Simulation summary

According to PBEsol, AlB2-type TaB2 [P6/mmm] (-2.4% uniaxial strain along [11-20]) has a unit-cell parameter a of 3.072 Å, a lattice constant c of 3.319 Å, a mass density of 12.57 g cm⁻³, a mean nearest-neighbour (NN) spacing of 1.972 Å, a minimum first-shell coordination distance d_min of Ta of 2.412 Å and a maximum distance from Ta to its first-shell neighbors of 2.438 Å. Measurements on unstrained TaB2 (P6/mmm) find a density of 12.54 g/cm³. Measurements on unstrained TaB2 (hexagonal, P6/mmm) find a = 3.088, c = 3.226 Å.

At the DD-r2SCANH with spin-orbit coupling level, lead titanate [Amm2] shows a DD-r²SCANH direct–fundamental gap difference E_g,dir − E_g of 0.32 eV.

At the time-dependent LDA level, EuCl5 [Cmmm] shows a position of the main maximum of −Im(1/ε) in TD-DFT of 20.5 eV.

At the r2SCAN level, Ti2WCo9 [R3m] shows an E_f of -0.06 eV per atom.

According to r2SCAN, YAuGe [P63mc] has a mass density of 9.48 g cm⁻³, an energy above the convex hull of competing phases of -101 meV atom⁻¹, an energy of cohesion of 4.73 eV per atom and a N(E_F) of 0.13 per eV per atom.

At the HSE06 level, YInS2 [R-3m] shows a calculated direct gap E_g^dir of 2.62 eV.

According to r2SCAN, Ag2RuNbO6 [C2] has a maximum magnetic moment on an individual atom of 1.48 μB, a saturation magnetic polarisation J_s of 0.00 T and a lowest energy among non-FM spin configurations, referenced to FM of -48 meV per magnetic atom.

According to r2SCAN, K2RuSbO6 [P4/mmm] has a mass density of 5.45 g cm⁻³, an energy of cohesion of 4.27 eV per atom and a N(E_F) of 0.034 per eV per atom.

At the r2SCAN, for the best-conducting or the mean polarisation level, LiNiIn2 [Fm-3m] shows a lowest plasmon energy (best-conducting or mean polarization) of 12.03 eV.

According to HSE06, AlAsO4 [I41md] has a net spin moment of 0.00 μB per atom.

At the PBEsol level, TiC/AlN (14 ML)/GaN at +0% strain (remark: planes in order from the GaN) shows a 2DEG sheet density of 19.9 10¹²/cm², a barrier height (mean) of 1.96 eV, a minimum nitride-plane buckling of 0.56 Å, a two-dimensional electron gas (2DEG) depth of 11.8 Å and an energy splitting between quantized subbands of 0.322 eV.

At the r2SCAN level, Rb3Lu2(AsO4)3 [C2/c] shows an ε_∞ of 3.01, a frequency of the lowest-lying optic mode at the zone centre of -9 cm⁻¹ and a maximum zone-center phonon frequency with LO-TO splitting of 936 cm⁻¹.

At the r2SCAN+rVV10 level, LaFe2P2 [I4/mmm] shows a mean atomic volume of 16.7 Å^3/atom.

According to PBEsol, Ru3Rh [P-6m2] has a lowest zone-center optical phonon frequency (negative if imaginary) of 129.7 cm⁻¹, a phonon-limited basal-plane resistivity at room temperature of 7.620 μΩ-cm, a phonon-limited resistivity along the c axis at room temperature of 10.50 μΩ-cm, an electron-phonon coupling constant λ of 0.412 and an electron mean free path (EMFP) at room temperature of 7.347 nm.

According to Stillinger-Weber (force field), 4H-zinc sulfide [P63mc] (biaxially strained by +1.6% in the (0001) plane, cell otherwise fixed) has a lowest zone-center optical phonon frequency (negative if imaginary) of 52.77 cm⁻¹.

At the r2SCAN level, K3Mn2CoP3 [Pmmn] shows a mass density of 3.19 g cm⁻³, an energy above the convex hull of competing phases of 79 meV atom⁻¹, an energy of cohesion of 3.21 eV per atom and a N(E_F) of 0.15 per eV per atom.